DFT results

GGA-PBEsol gives Cu2CdSiSe4 (Pmn2_1) a conventional cell volume of 350.5 Å³ and a number of formula units Z of 2.
MACE-MPA-0 (machine-learned potential) predicts that AgAuIn3 (P2/m) has a conventional cell volume (Z = 2) of 238.5 Å³.
GGA-PBEsol predicts that VWN (P31m) has a conventional cell volume of 100.5 Å³ and a number of atoms in the cell of 9.
SevenNet-0 (machine-learned potential) gives V10Sn3Si3 (P-62m) a conventional cell volume of 243.0 Å³ and a number of formula units Z of 1.